| compound | symmetry | functional | result |
|---|---|---|---|
| ZrIrPd₂ | P4/mmm, tetragonal | r²SCAN | energy above hull 79 meV/atom; cohesive energy 6.01 eV/atom; states at Fermi level 0.71 per eV per atom; unenhanced Sommerfeld coefficient 6.68 mJ/(mol K²); density 13.04 g/cm³; formation energy with spin-orbit coupling -0.745 eV/atom |
| Ca₂PdSi₃ | P6/mmm, hexagonal | r²SCAN | energy above hull 0.0 meV/atom; cohesive energy 4.44 eV/atom; states at Fermi level 0.23 per eV per atom; unenhanced Sommerfeld coefficient 3.24 mJ/(mol K²); density 3.64 g/cm³ |